Computed values

r2SCAN+rVV10 gives BiSnSe2I [P2_1/m, #11] a mean atoms-in-molecules (AIM) basin volume for Bi of 23.7 Å^3, a mean atoms-in-molecules (AIM) basin volume for Sn of 31.5 Å^3, a mean atoms-in-molecules (AIM) basin volume for Se of 34.9 Å^3 and a mean atoms-in-molecules (AIM) basin volume for I of 49.4 Å^3.